Calculated properties

Within r2SCAN, Ta₈ZrNb [P1̄] is found to have a Zr–neighbour distance averaged over the 8 closest atoms of 2.936 angstrom.